HfLuZrOx glass (Hf:Lu:Zr = 35:34:31) / r²SCAN+rVV10 (remark: a learned potential made the glass) / harmonic heat capacity (100 K) 0.130 J/(g K) / harmonic heat capacity (150 K) 0.193 J/(g K) / harmonic heat capacity (200 K) 0.243 J/(g K) / harmonic heat capacity (250 K) 0.279 J/(g K) / harmonic heat capacity (300 K) 0.305 J/(g K) / harmonic heat capacity (400 K) 0.337 J/(g K)